First-principles data

- Ca2PdF6 [Cmce]: r2SCAN meta-GGA computed energy band gap 1.84 eV
- Ba₃Al [Cmcm]: r2SCAN meta-GGA minimum Ba–Al interatomic distance 3.55 angstrom
- NiMnFeS₄ [Imma]: time-dependent r2SCAN TDDFT principal electron energy-loss peak position 21.8 eV
- CaYAg4 [Cmmm]: r2SCAN meta-GGA interband part of Im ε(ω) at a photon energy of 3 eV 7.6, interband part of Im ε(ω) at a photon energy of 5 eV 4.8
- Sr₃La₃P₃TeSe₂ [Cm]: SevenNet-l3i5 (machine-learned potential) formation energy from the elements -1.71 eV per atom
- Pr2Fe2O3Se2 [I4/mmm], -1.5% biaxial strain in the (001) plane: v2-sregTM net magnetic moment μ 1.20 μB per atom
- LaGaOS₂ [Pca2₁], 300 K: r2SCAN meta-GGA cubic force at classical thermal amplitudes (% of harmonic) 17, four-phonon scattering as a percentage of all scattering of heat-carrying phonons 5, percentage of κ_lat carried by phonon coherences 4
- Cd₂P₃I [C2/c]: r2SCAN meta-GGA elastic modulus c46 -4.4 GPa